- CaC6 (R-3m), holes: r2SCAN+SOC (remark: The undoped crystal's own electrons and holes change the coefficient by 10 μV/K or more up to 10²¹ per cm³ at 300 K, up to 10²¹ at 600 K and up to 10²¹ at 900 K, and the second set's often at heavier doping and lower temperature too. Those values, of which some even have their sign reversed, hang on the overlap, and on giving electrons and holes the same relaxation time. r2SCAN can close a real gap. HSE06 gives these bands no gap) Seebeck coefficient at 600 K (doping 1e+18 per cm³) -3 μV/K, Seebeck coefficient at 600 K (doping 1e+19 per cm³) -3 μV/K, Seebeck coefficient at 600 K (doping 1e+20 per cm³) -3 μV/K, Seebeck coefficient at 600 K (doping 1e+21 per cm³) -4 μV/K
- MgTl2CdF6 (P4/mmm), 3 GPa: HSE lattice constant a 4.258 Å, lattice constant c 8.410 Å, density 7.181 g/cm³, mean distance to the nearest neighbour 2.225 Å, shortest distance from F to its first shell of neighbours 1.917 Å, longest distance from F to its first shell of neighbours 2.129 Å
- NaLiMgSnSe4 (P21), (110) surface: r2SCAN+rVV10 surface energy 0.4 J/m2
- LiBiBr4 (C2/m), neutral Bi vacancy: r²SCAN change of the net moment by a vacancy 1 μB
- cubic HfO2(111)/Rb2TeCl6(111) interface: r2SCAN+rVV10 work of separation 0.39 J/m², shortest distance across 2.91 Å, interface dipole 0.91 eV
- SrCrF4 (001) surface (I4/mcm), terminated by half a plane of Cr over 2 F: r2SCAN+U tensile surface stress averaged over directions -1.5 N/m
- BiScO4 (P2/c), at 600 K: r²SCAN frequency below which heat is carried in 100 nm grains (50%) 75 cm-1, frequency below which heat is carried in 100 nm grains (90%) 287 cm-1
- FePd6Sn (Fm-3m): r²SCAN bulk modulus 176 GPa